DFT results

## MoO3 [Pna21], O_{i}
r2SCAN with HSE06 band edges results
remark: further charges may be stable
(0/2−) thermodynamic transition level above the valence band edge: 2.26 eV
(0/2−) thermodynamic transition level below the conduction band edge: 0.82 eV

## AlB15As8P8 [C2], (001) slab
r²SCAN results
valence band maximum below the vacuum level: 4.70 eV

## GaSn2Bi [P4/mmm]
r2SCAN+rVV10 results
L* value: 91
color coordinate a*: 1
CIELAB b*: 0.00
metric chroma C*_ab: 1

## BaTa(BF4)F6 [P2/c]
HSE06 results
calculated band gap: 8.25 eV

## NaSr2InCl8 [P2/m]
r2SCAN+rVV10 shifted to the HSE06 gap results
static refractive index n(0): 1.68
ε_∞: 2.83
index of refraction n for 589 nm light: 1.71
optical birefringence (λ → ∞): 0.024
Δn at 589 nm: 0.026
V_d: 40

## Ta6RhIr5 [Immm]
r²SCAN results
ε_2 at 0.5 eV excluding the intraband (Drude) term: 39
ε_2 at 0.75 eV excluding the intraband (Drude) term: 18
ε_2 at 1 eV excluding the intraband (Drude) term: 9.9
ε_2 at 1.25 eV excluding the intraband (Drude) term: 6.3
ε_2 at 1.5 eV excluding the intraband (Drude) term: 6.7
ε_2 at 2 eV excluding the intraband (Drude) term: 15

## Sb2TeS2 [R3m]
r2SCAN+rVV10 results
remark: has imaginary modes
most negative phonon frequency: -47 cm^-1
max. phonon frequency: 256 cm^-1
maximum ω_LO(Γ): 254 cm^-1

## TaTiW [Imma], on the lattice of ZrTiW
r²SCAN results
calculated band gap: 0.00 eV